Simulation summary

Compound  Space group  Case  Functional  Superconducting temperature with 0.05 holes per atom in r2SCAN [K]  Superconducting temperature by anisotropic theory with 0.05 holes per atom in r2SCAN [K]  Electron-phonon coupling λ with 0.05 holes per atom in r2SCAN  Logarithmic mean energy of the phonons that couple with 0.05 holes per atom in r2SCAN [meV]
In2TeSe  R3m  carriers: holes, per-atom: 0.05  DFT-r2SCAN  0.0  0.0  0.18  7.9